First-principles data

LiLa₂VO₆ [P1̄] by r²SCAN -> vibrational entropy at 50 K 14 J/(mol K), vibrational entropy at 100 K 53 J/(mol K), vibrational entropy at 200 K 136 J/(mol K), vibrational entropy at 298 K 206 J/(mol K), vibrational entropy at 600 K 356 J/(mol K), vibrational entropy at 1000 K 477 J/(mol K)